With r²SCAN, we obtain for V4Mo (R-3m) a bulk modulus K of 175 GPa.

Calculations on a (100)-oriented MnKSb surface (P4/nmm) (6.8 Å thick layer) with r²SCAN (remark: not the ground state; doubtful) yield a work function of 2.44 eV.

With r²SCAN, we obtain for MgNiIrSn (F-43m) a partial DOS of Ni 3d states at E_F per eV and Ni atom of 0.86, a partial DOS of Ir 5d states at E_F per eV and Ir atom of 0.73, a partial DOS of Sn 5s states at E_F per eV and Sn atom of 0.053 and a partial DOS of Sn 5p states at E_F per eV and Sn atom of 0.39.

With r²SCAN, we obtain for La3Rh2Cu2Ge4 (Immm) a ρλ product along the least favorable axis of 21.6 ×10⁻¹⁶ Ω m².

With r²SCAN, we obtain for Pt4BaSi4 (I4/m) a Ba-site V_zz of 12.4 ×10²¹ V/m², a Ba quadrupolar asymmetry parameter η_Q of 0.00, an absolute value of the nuclear quadrupole coupling constant of barium of 71.0 MHz, a frequency of the uppermost Ba NQR line of 35.5 MHz, a Si-site V_zz of 3.02 ×10²¹ V/m² and a Si quadrupolar asymmetry parameter η_Q of 0.07.

Calculations on SrGe2S2 (P-3m1) (start: HSE06) with G0W0@HSE06 with spin-orbit coupling yield a G0W0 class margin of 0.16 eV and an E_inv (G0W0, negative for inverted bands) of -0.19 eV.

With r2SCAN with HSE06 band edges, we obtain for largely disordered Y3Ru on amorphous HfO2 with 7 O/nm² between them (remark: a learned potential made the glass; doubtful) a Schottky barrier Φ_p of 4.695 eV.

Calculations on Zn2BaF6 (C2/m) with r²SCAN yield an electron effective mass at 10° from the a axis of 0.54 m_e, a m_e* along b of 0.55 m_e and an electron effective mass along a direction 10° from the reciprocal axis c* of 0.60 m_e.

Calculations on RuV2Zr2 (I4/mmm) with r²SCAN yield an average Bader volume of Zr of 15.0 Å^3, an average Bader volume of V of 16.7 Å^3 and an average Bader volume of Ru of 22.9 Å^3.

With r2SCAN+rVV10, we obtain for BiInY2 (Cmcm) an average interband ε₂ between 800 and 2500 nm of 15.

With r2SCAN+U, we obtain for Sc3VO6 (R-3) a mass per unit volume of 4.07 g/cm^3 and an energy relative to the most stable decomposition products of 3 meV atom⁻¹.

Calculations on CaY3Co (C2/m) with r²SCAN yield a Ca-site V_zz of 1.99 ×10²¹ V/m², a Ca quadrupolar asymmetry parameter η_Q of 0.22, an absolute value of the nuclear quadrupole coupling constant of calcium of 1.97 MHz, a frequency of the uppermost Ca NQR line of 0.420 MHz, a Co-site V_zz of 2.86 ×10²¹ V/m² and a Co quadrupolar asymmetry parameter η_Q of 0.71.

With r²SCAN, we obtain for RhSn2 (Fm-3m) a ΔH_f of -0.40 eV/atom.

With r²SCAN, we obtain for SrCuSe2O8 (P-1) a convex hull distance ΔE_hull of 65 meV atom⁻¹, a cohesive energy of 4.00 eV/atom and a mass per unit volume of 4.69 g/cm^3.

With r²SCAN, we obtain for SrDy2O4 (Pnma) a volume per atom of 14.6 Å³/atom.

Calculations on In7PAs6 (R3m) (-2% uniaxial deformation along [11-20]) with r²SCAN yield a volume per atom of 27.8 Å³/atom.

With r2SCAN+rVV10 with HSE06 band edges, we obtain for a bilayer with MgBr2 on top of In2Se3-down (remark: this method failed a lab check: barrier for holes) a hole barrier from the bottom layer into the top layer of 2.54 eV.

Calculations on electrons in the conduction band of Li2GeO3 (lithium metagermanate) (Cmc21) with HSE06 with spin–orbit coupling yield an absolute Seebeck coefficient S(T = 900 K) at doping level N = 1e+18 cm⁻³ of -556 μV K⁻¹, an absolute Seebeck coefficient S(T = 900 K) at doping level N = 1e+19 cm⁻³ of -358 μV K⁻¹ and an absolute Seebeck coefficient S(T = 900 K) at doping level N = 1e+20 cm⁻³ of -174 μV K⁻¹.

Calculations on Pb2CdI6 (C2/m) with rVV10 yield a volume per atom of 41.1 Å³/atom.

With r2SCAN shifted to the HSE06 gap, we obtain for Sr5H(PO4)3 (P63/m) a long-wavelength refractive index of 1.66, a high-frequency dielectric constant of 2.77, a refractive index at a wavelength of 589 nm of 1.68, a zero-frequency electronic birefringence Δn(0) of 0.003, a birefringence value (Δn) at λ = 589 nm of 0.002 and a V_d of 61.

Calculations on hole carriers in BiBaBS4 (C2/m) with r2SCAN with spin–orbit coupling yield an absolute Seebeck coefficient S(T = 900 K) at doping level N = 1e+18 cm⁻³ of 701 μV K⁻¹, an absolute Seebeck coefficient S(T = 900 K) at doping level N = 1e+19 cm⁻³ of 503 μV K⁻¹, an absolute Seebeck coefficient S(T = 900 K) at doping level N = 1e+20 cm⁻³ of 307 μV K⁻¹ and an absolute Seebeck coefficient S(T = 900 K) at doping level N = 1e+21 cm⁻³ of 130 μV K⁻¹.

With HSE06, we obtain for AlZnTi (P-6m2) (remark: without LO-TO splitting) a highest optical phonon frequency at Γ of 359 cm⁻¹.

Calculations on P4/mmm MnPt(001) on Cmcm AgCuS(010) with r2SCAN+rVV10 yield a minimum interfacial distance of 2.42 Å and an interface dipole barrier of -0.47 eV.

With r²SCAN, we obtain for InZnCu2Se4 (I-42m) a bulk modulus K of 65 GPa.

Calculations on Ca2SrN2 (P-3m1) with r²SCAN yield a volume per atom of 18.6 Å³/atom.

With r²SCAN, we obtain for Fe4SrSi6 (I-42m) a ρλ product along the least favorable axis of 894 ×10⁻¹⁶ Ω m².

With r²SCAN, we obtain for GaCr2Ti2C3 (P63/mmc) a volume per atom of 11.1 Å³/atom.

With PET-OMat-S (machine-learned potential), we obtain for FeAcKH6 (P3m1) a lowest ω_opt(Γ) (< 0 if imaginary) of 121.7 cm⁻¹.

With r²SCAN, we obtain for Ti4Ag5Au (Amm2) a mean Ag–neighbor distance (10 nearest neighbors) of 2.854 Å.

With HSE06+BSE, we obtain for PbBPO5 (P3121) (at 6 GPa) an E_b (lowest direct exciton) of 0.744 eV, an excitation energy of the lowest-lying bright excitonic state of 5.641 eV and a refractive index n at 589 nm with electron-hole interaction of 1.985.

With r2SCAN+rVV10 and r2SCAN, we obtain for Sb2Te2Se (R3m) an elastic constant C11 of 79.8 GPa, an elastic constant C12 of 24.3 GPa, an elastic constant C13 of 19.8 GPa, an elastic constant C33 of 35.0 GPa, an elastic constant C44 of 21.5 GPa and an elastic constant C14 of -10.8 GPa.

Calculations on Na4Fe2O5 (P21/c) with r2SCAN+U yield a computed lowest direct bandgap of 3.00 eV.